Computed values

According to HSE, FNbO₃Rb₂ in No. 107 has a computed bandgap of 3.0 eV.

According to r2SCAN+rVV10, BeNaTe₃Ti in No. 11 has a cell volume per atom of 26 Å³/atom.

At the r²SCAN level, double perovskite La₂NaO₆Ru shows an elastic constant C46 of -1.6 GPa.

At the r²SCAN level, Cr₂MnSe₆Ti in No. 146 shows a cell volume per atom of 21 Å³/atom.

According to r2SCAN+rVV10 with HSE06 band edges, orthorhombic LaYO₃ (100)/cubic antiperovskite Ca₃PN (110) has a valence band lineup (LaYO₃ measured from Ca₃PN) of -3.59 eV and a conduction band lineup (LaYO₃ measured from Ca₃PN) of 1.15 eV.

According to HSE, Ge₂Si₁₇ in No. 146 has a computed bandgap of 1.1 eV.

According to r2SCAN+U, FeGaO₆Te in No. 163 has a high-frequency edge of the phonon DOS of 741 1/cm, a phonon band center of 400 1/cm, a Debye temperature θD from the average phonon frequency of 767 K, a largest phonon band gap of 30 1/cm, an energy of zero-point lattice vibrations of 74.4 meV/atom and a constant-volume specific heat capacity at 298 K of 0.466 J/g·K.

At the HSE level, Ga₃INa₄O₁₂Ti₃ in No. 218 shows a computed minimum direct band gap of 5.08 eV.

At the r²SCAN level, F₂O₃Sr₂Ti in No. 129 shows a dimensionless Fröhlich coupling strength for electrons of 4.42, an electron polaron stabilization energy of 264 meV, an αh of 5.72 and an effective longitudinal optical phonon frequency of 58 meV.

According to r²SCAN, Al₂MnSi in No. 129 has a density of 4.37 g/cm^3, an energy relative to the most stable decomposition products of 186 meV/atom, a cohesive energy of 3.83 eV/atom and an electronic density of states at the Fermi level N(EF) of 0.45 per eV per atom.

According to r²SCAN, interstitial C (Cᵢ) in amorphous La–Al–O (20 at.% La, 20 at.% Al and 60 at.% O) (site average) (remark: the same calculation in HSE06 failed its lab check; a learned potential made the glass) has an E(2-/3-) - E_VBM of 3.12 eV, an E(3-/4-) - E_VBM of 3.07 eV, an E(4+/2+) - E_VBM of 1.72 eV, an E(2+/0) - E_VBM of 2.78 eV, an E(1+/1-) - E_VBM of 2.74 eV and an E(1-/3-) - E_VBM of 3.14 eV.

According to r2SCAN+rVV10, La₃OZn in No. 63 has a colour parameter L* of 85, a redness (a*) of 0.00, a CIE b* of 3 and a CIELAB chroma C* of 3.

At the r²SCAN level, CrMo₄Ta₅ in No. 123 shows a spin polarization at the Fermi level of -21 %.

According to r²SCAN, Ba₆Cu₄InLu₃O₁₀Se₄(100) surface in No. 8 has a surface energy σ of 1.1 J m⁻².

According to r2SCAN+SOC, Cl₆KMgMo in No. 163 has a MAE/V of 0.019 MJ/m³ and a μ₀M_spin of 0.14 T.

At the r²SCAN level, a neutral Al vacancy in monoclinic AlNbO4 in C2/m (Al-rich) shows an energy of formation with atoms fixed at their unrelaxed positions of 14.94 eV and a total moment difference (final − initial) of 1 Bohr magnetons.

According to r²SCAN, F₁₂Li₃Mg₄Na in No. 204 has a ⟨V_Bader⟩(Na) of 8.5 Å^3, a ⟨V_Bader⟩(Li) of 3.3 Å^3, a ⟨V_Bader⟩(Mg) of 4.3 Å^3 and a ⟨V_Bader⟩(F) of 14.1 Å^3.

According to r2SCAN+U, Ba3MnNb2O9 in P-3m1 (at 600 K) has a median mean free path of heat-carrying phonons of 4.6 nm, a median heat-carrier speed of 2.7 km/s and a median relaxation time τ of the heat carriers of 2.0 ps.

At the r²SCAN level, V2Cr4Ga3N3 in I4mm shows an enthalpy of formation of -0.5 eV/atom.

At the r2SCAN+rVV10 level, cubic ZnS (110) covered by orthorhombic Pd₃S (001) shows a shortest nearest-neighbour distance across the interface of 2.33 Å.

At the r²SCAN level, V₆WY in No. 11 shows an enthalpy of formation of 0.0 eV/atom.

According to HSE, O₈Re₂Zn in No. 164 has a computed bandgap of 5.5 eV.

At the r2SCAN+rVV10 with HSE06 band edges level, cubic AlAs (110)/orthorhombic ScAlN₂ (110) [wurtzite (10-10)] shows a valence band lineup (AlAs measured from ScAlN₂) of 1.48 eV and a conduction band lineup (AlAs measured from ScAlN₂) of -0.748 eV.

According to TM, Ag₂CuSn in No. 139 has a density of states within about 0.2 eV of the Fermi energy of 0.273 states/eV per atom.

At the r²SCAN level, Ta₄Ti₅W₂ in No. 2 shows an elastic constant C45 of 3.7 GPa, an elastic constant C46 of 1.1 GPa and an elastic constant C56 of 3.8 GPa.

According to r²SCAN, BaPtZn₂ in No. 166 has a lowest zone-center optical phonon frequency (negative if imaginary) of 38.91 1/cm.

At the r2SCAN+rVV10 level, Sc(ClO₄)₂(OH)·H₂O in No. 14 shows an electron effective mass m* of 25.00 m_e.

According to r2SCAN with HSE06 band edges, the O vacancy (V(O)) in scheelite-type BaO₄W (remark: further charges may be stable) has a N_unpaired (q = +2) of 0.00, a N_unpaired (q = 0) of 0.00 and a N_unpaired (q = -1) of 1.

At the r2SCAN, from the Fermi surface level, Pt₄Sc₃Zn in No. 123 shows an average plasma frequency ωp of 5.60 eV.

According to r2SCAN+rVV10, Ba2SrPd in Immm has a N(EF) of 0.50 per eV per atom.

At the PET-OMat-S (machine-learned potential) level, beta-CNb₂ in No. 162 (under an applied pressure of 6 GPa) shows a cell volume per atom of 14 Å³/atom.

According to HSE, MgScAlO4 in P2/m has a computed minimum direct band gap of 5.93 eV.